Calculated properties

r²SCAN run on HfNiAl2 in Cmcm finished: Drude plasma frequency = 3.61 eV, root mean square (RMS) electron velocity on the Fermi surface = 4.78 ×10⁵ m/s, ρλ = 18.9 ×10⁻¹⁶ Ω m², min. plasma freq. = 3.27 eV, ω_p,max = 4.07 eV, electrical resistivity times electron mean free path (ρ·λ) for transport along the best axis = 15.3 ×10⁻¹⁶ Ω m²
r²SCAN run on La2Au3Ge in Pmm2 finished: Drude plasma frequency = 3.57 eV, root mean square (RMS) electron velocity on the Fermi surface = 4.70 ×10⁵ m/s, ρλ = 20.2 ×10⁻¹⁶ Ω m², min. plasma freq. = 2.90 eV, ω_p,max = 4.39 eV, electrical resistivity times electron mean free path (ρ·λ) for transport along the best axis = 13.5 ×10⁻¹⁶ Ω m²
r²SCAN run on TaPd3Zn2 in P4/mmm finished: Drude plasma frequency = 5.30 eV, root mean square (RMS) electron velocity on the Fermi surface = 6.46 ×10⁵ m/s, ρλ = 12.0 ×10⁻¹⁶ Ω m², min. plasma freq. = 5.24 eV, ω_p,max = 5.33 eV, electrical resistivity times electron mean free path (ρ·λ) for transport along the best axis = 11.5 ×10⁻¹⁶ Ω m²
r²SCAN run on EuZnSn in Pnma finished: Drude plasma frequency = 2.06 eV, root mean square (RMS) electron velocity on the Fermi surface = 3.72 ×10⁵ m/s, ρλ = 46.7 ×10⁻¹⁶ Ω m², min. plasma freq. = 1.62 eV, ω_p,max = 2.25 eV, electrical resistivity times electron mean free path (ρ·λ) for transport along the best axis = 40.5 ×10⁻¹⁶ Ω m²